DFT results

r2SCAN+rVV10 gives C12H12N2O2S2 (P21/c, #14) a field gradient Vzz (O) of 25.5 ×10²¹ V/m², a field gradient's asymmetry (O) of 0.43, a quadrupole coupling size (O) of 15.8 MHz, a highest NQR line (O) of 4.58 MHz, a field gradient Vzz (N) of 3.66 ×10²¹ V/m² and a field gradient's asymmetry (N) of 0.60. r2SCAN predicts that La2YAg (Imm2, #44) has a field gradient Vzz (Y) of 10.1 ×10²¹ V/m², a field gradient's asymmetry (Y) of 0.24, a field gradient Vzz (Ag) of -4.42 ×10²¹ V/m² and a field gradient's asymmetry (Ag) of 0.34. r2SCAN+rVV10 gives Cs2NaAlP2 (Ibam, #72) a field gradient Vzz (P) of -2.36 ×10²¹ V/m² and a field gradient's asymmetry (P) of 0.36. r2SCAN gives CaAgZnF6 (P42nm, #102) a field gradient Vzz (Zn) of -3.70 ×10²¹ V/m², a field gradient's asymmetry (Zn) of 0.73, a quadrupole coupling size (Zn) of 10.9 MHz and a highest NQR line (Zn) of 3.02 MHz.